Computed values

GdCo (space group R-3m) was studied in r2SCAN (remark: not an altermagnet), where its spin polarisation of the current along its most favourable direction equals 0.00 %, its max. AM spin splitting equals 0.00 eV and its mean altermagnetic band splitting equals 0.000 eV.
orthorhombic V2O3 (space group Pna21) was studied in r2SCAN+U (remark: not an altermagnet), where its spin polarisation of the current along its most favourable direction equals 0.00 %, its max. AM spin splitting equals 0.00 eV and its mean altermagnetic band splitting equals 0.000 eV.
CuAl2O4 (space group P42/mcm) was studied in r2SCAN+U+rVV10 (remark: not an altermagnet, but too close in energy to one to be ranked), where its spin polarisation of the current along its most favourable direction equals 0.00 %, its max. AM spin splitting equals 0.00 eV and its mean altermagnetic band splitting equals 0.000 eV.
Within r2SCAN+U, cubic ZnMo2O4 (space group Fd-3m) (remark: not an altermagnet) is found to have a spin polarisation of the current along its most favourable direction of 0.00 %, a max. AM spin splitting of 0.00 eV and a mean altermagnetic band splitting of 0.000 eV.
tetragonal KNa2NiO2 (space group I4/mmm) was studied in r2SCAN, where its spin polarisation of the current along its most favourable direction equals 0.00 %, its max. AM spin splitting equals 0.00 eV and its mean altermagnetic band splitting equals 0.000 eV.